Computed values

ordered Mg₀.₅Cd₀.₅Te (Pmn2₁) was studied in r2SCAN+rVV10, where its hole effective mass along [100] equals 0.41 m₀, its hole mass parallel to the c-axis equals 1.3 m₀ and its m*_h,b equals 1.6 m₀. Within DFT-r2SCAN, K2PbF6 (P-3m1) is found to have a m_h* (ab plane) of 5.4 m₀ and a hole mass parallel to the c-axis of 11 m₀.